Calculated properties

With HSE, we obtain for CoSi$_2$Zr (R-3m) a C$_{13}$ of 100.3 GPa, a C$_{33}$ of 258.8 GPa, a C$_{44}$ of 106.6 GPa, a Hill-averaged Poisson ratio of 0.263, a v$_L$ (polycrystal) of 7.228 km s⁻¹ and a shear sound speed (polycrystalline) of 4.099 km s⁻¹.

Calculations on Al2AsP (R3m) with GGA-PBEsol yield a C$_{13}$ of 42.17 GPa, a C$_{33}$ of 153.3 GPa, a C$_{44}$ of 37.36 GPa, a Hill-averaged Poisson ratio of 0.272, a Vickers hardness predicted by an empirical model of 6.422 GPa and a v$_L$ (polycrystal) of 6.654 km s⁻¹.

With optPBE-vdW, we obtain for Bi$_2$MgTe$_4$ (R-3m) a C$_{13}$ of 17.03 GPa, a C$_{33}$ of 31.76 GPa, a C$_{44}$ of 16.82 GPa and a Hill-averaged Poisson ratio of 0.252.